DFT results

| compound | space group | method | remark | net moment per formula unit [μB] |
|---|---|---|---|---|
| Sc3PS2 | Immm | DFT-r2SCAN | - | 0.00 |
| Ba5In3 | I4/mcm | r2SCAN+rVV10 | - | 0.68 |
| VNiPd | Pmmn | DFT-r2SCAN | - | 0.00 |
| Ba3RuO6 | C2/m | DFT-PBEsol | other calculations of this phase find no net moment | 2.00 |
| Nb6GaTe | Pm-3 | DFT-r2SCAN | - | 0.00 |
| NaLaHgF6 | P3 | r2SCAN+rVV10 | - | 0.00 |
| Cs3TiCl4F2 | I4/mmm | DFT-PBE | - | 0.00 |
| Sc8C3NSe3 | R-3m | DFT-r2SCAN | - | 0.00 |